Computed values

| Formula | Symmetry | Method | net spin moment [μB/atom] |
|---|---|---|---|
| beta-TiIr | Pm-3m | r²SCAN+rVV10 | 0.3 |
| intermetallic Cs3AlBi2 | P21/c | r²SCAN+rVV10 | 0.0 |
| Ag8 Cd4 Mn1 S4 Se12 Sn3 | Cm | r²SCANh | 0.1 |
| Al1 B1 Cu2 S4 | I-4 | HSE06 | 0.0 |
| As4 Ga2 Ge1 In2 Si1 | Imm2 | r²SCAN+rVV10 | 0.0 |
| nickel tellurite (NiTeO3) | P63 | r²SCAN+U | 0.0 |
| RaV2O5 | Pmmn | r²SCAN+U | 0.0 |
| BaGaTeO6 | P-31c | r²SCAN | 0.1 |
| 6H-perovskite Ba3EuRu2O9 | - | r²SCAN | 0.2 |
| rubidium lead neptunium sulfide Rb2PbNpS4 | P2/m | r²SCAN+rVV10 | 0.0 |
| lanthanum magnesium osmium oxide LaMgOsO6 | P312 | r²SCAN | 0.1 |
| half-Heusler LiCdAs | - | r²SCAN | 0.0 |